HfO2 in P21/c, V migration by the interstitial mechanism, monoclinic, charge +2, unpaired electrons: 3 by r²SCAN => ΔEm ([1 0 1] direction) 2.61 eV, Em (3D, upper bound) 2.86 eV
chalcopyrite zinc germanium diphosphide in I-42d by the relaxation of a second structure type (r2SCAN) => DFT band gap change on transformation to the α-NaFeO2-type structure -1.43 eV, volume change on transformation to the α-NaFeO2-type structure -17.0 %
Sr2Zr7O16 in R-3, interstitial H, in the growth that favours it most by r2SCAN with HSE06 band edges (remark: further charges may be stable) => formation energy (EF = Eg/2) 0.91 eV
RbKCdH4 in Cmcm by r²SCAN => magnitude of the K quadrupole coupling constant 1.22 MHz, highest-frequency K NQR line 0.649 MHz, principal component of the electric field gradient at the cadmium site 2.84 ×10²¹ V/m², electric field gradient asymmetry η at the cadmium nucleus 0.23